{"compound": "fluorite CaF2", "system": "complex formed by a substitutional oxygen impurity at the fluorine site and a substitutional sodium impurity at the calcium site", "method": "DFT (r2SCAN)", "remark": "the host may rearrange around Na_Ca–O_F(+1)", "(2+/+) double donor level above the valence band [eV]": -0.20}
{"compound": "P63/mmc AuSn(10-11) on Fm-3m BaSe(100)", "method": "r2SCAN+rVV10", "remark": "this method failed a lab check: work of separation", "work of separation [J m⁻²]": 0.886}
{"compound": "C14H12CuN6O2S2", "space_group": "P-1", "method": "r2SCAN+rVV10", "principal EFG component Vzz at the Cu site [×10²¹ V/m²]": -11.2, "asymmetry parameter of the electric field gradient at Cu": 0.28, "abs(CQ) for Cu [MHz]": 59.6, "highest-frequency Cu NQR line [MHz]": 30.2, "principal EFG component Vzz at the O site [×10²¹ V/m²]": 10.3, "asymmetry parameter of the electric field gradient at O": 0.96}
{"compound": "Ge3As6S", "space_group": "No. 123", "method": "r2SCAN+rVV10", "volume per atom [Å³/atom]": 20.3}
{"compound": "ScPSe4", "space_group": "P-1", "method": "r2SCAN with spin–orbit coupling", "remark": "The undoped crystal's own electrons and holes change the coefficient by 10 μV/K or more up to 10¹⁸ per cm³ at 900 K, and the second set's often at heavier doping and lower temperature too. Those values hang on the gap, and on giving electrons and holes the same relaxation time. r2SCAN usually makes a gap too narrow. HSE06 gives these bands a gap of 1.72 eV", "intrinsic Seebeck coefficient at 600 K with DOS scattering [uV/K]": -666, "intrinsic Seebeck coefficient at 900 K with DOS scattering [uV/K]": -482}
{"compound": "Ba4Ga3Si", "space_group": "No. 25", "method": "DFT (r2SCAN)", "Ba-5d N(EF) per eV per Ba atom": 0.38, "Ga-4s N(EF) per eV per Ga atom": 0.015, "Ga-4p N(EF) per eV per Ga atom": 0.41, "Si-3p N(EF) per eV per Si atom": 0.13}
{"compound": "La2Si2O7", "space_group": "No. 14", "system": "mobile electrons", "method": "r2SCAN with spin–orbit coupling", "S (900 K, doping 1e+18 cm⁻³) [uV/K]": -653, "S (900 K, doping 1e+19 cm⁻³) [uV/K]": -456, "S (900 K, doping 1e+20 cm⁻³) [uV/K]": -265, "S (900 K, doping 1e+21 cm⁻³) [uV/K]": -111}
{"compound": "LiTiRuP", "space_group": "No. 216", "method": "DFT (PBEsol)", "lowest optical phonon frequency at Γ (imaginary shown as negative) [cm^-1]": 256.9, "average high-frequency dielectric constant": 19.74, "directionally averaged long-wavelength refractive index": 4.443, "birefringence n∥ − n⊥ relative to the optic axis": 0.000}